Calculated properties

* NaMg3AlMo5O20 (P-1): r2SCAN with spin–orbit coupling r2SCAN gap with SOC 4.09 eV
* Ag3BrCl2 (Cc): r2SCAN with spin–orbit coupling r2SCAN gap with SOC 1.48 eV
* InCoCl₆ (C2): r2SCAN with spin–orbit coupling r2SCAN gap with SOC 1.83 eV
* Cs2SrGeBr6 (Fm-3m): r2SCAN with spin–orbit coupling r2SCAN gap with SOC 3.52 eV